Calculated properties

PBEsol predicts that BeK2Rb2As2 (#166) has a cell volume (hexagonal axes) of 745.6 Å³, a number of atoms in the cell of 21 and a volume per atom of 35.50 Å³.

HSE06 predicts that PtRh5 (#123) has a cell volume of 82.63 Å³ and a number of formula units Z of 1.

r2SCAN predicts that Zr4As3P (#164) has a cell volume of 159.8 Å³ and a number of formula units Z of 1.

r2SCAN predicts that Nb5Ta4 (#139) has a cell volume (Z = 2) of 324.5 Å³.

LDA gives CdCa (#166) a cell volume (hexagonal axes) of 151.7 Å³ and a number of atoms in the cell of 6.

r2SCAN+rVV10 predicts that Pb6S2SeTe3 (C2/m) has a cell volume (24 atoms) of 730.8 Å³.

PBEsol predicts that NiBaS3 (#194) has a cell volume of 204.7 Å³ and a number of atoms in the cell of 10.

PET-MAD-S 1.6 (machine-learned potential) predicts that In3Ga2AsP4 (Imm2) has a cell volume of 478.3 Å³ and a number of formula units Z of 2.